Simulation summary

r2SCAN+rVV10 with HSE06 band edges gives 1L-MoTe$_{2}$/1L-WTeS an electron barrier from the lower sheet into the upper of 0.586 eV.